GGA-PBEsol gives Ga2Lu2P2SbAs in P2 a volume of the unit cell of 179.9 Å³, a number of formula units Z of 1 and a volume per atom of 22.49 Å³. GGA-PBE gives scheelite WCaO4 a volume of the unit cell of 323.8 Å³, a number of atoms in the cell of 24 and a volume per atom of 13.49 Å³. r²SCAN predicts that AgGaGeSiP4 in I-4 has a volume of the unit cell of 321.3 Å³ and a number of formula units Z of 2. GGA-PBE predicts that CoFeF2Cl2 in Cmmm has a volume of the unit cell (12 atoms) of 189.3 Å³. PBEsol+U predicts that rutile MnF2 in P42/mnm (remark: not the ground state) has a volume of the unit cell of 79.68 Å³ and a number of atoms in the cell of 6. r²SCAN gives Cu2RuHf3 in P4/mmm a volume of the unit cell (6 atoms) of 100.7 Å³. LDA predicts that AgIrBa2C in P4/mmm has a volume of the unit cell (5 atoms) of 123.8 Å³. GAM gives SnAuCu in R-3m a volume of the unit cell (hexagonal axes) of 381.4 Å³ and a number of atoms in the cell of 18. MS0 gives AgLaMg2 in F-43m a volume of the unit cell of 386.3 Å³ and a number of formula units Z of 4. MACE-MPA-0 (machine-learned potential) gives PbFe2SrO6 in P4/mmm a volume of the unit cell of 122.6 Å³ and a number of formula units Z of 1. r²SCAN gives Fe4HfGe2 in P4_2/mnm a volume of the unit cell (Z = 2) of 195.6 Å³ and a volume per atom of 13.97 Å³. r²SCAN+rVV10 predicts that C16H24Br2O8 in P-1 has a volume of the unit cell of 470.5 Å³ and a number of atoms in the cell of 50.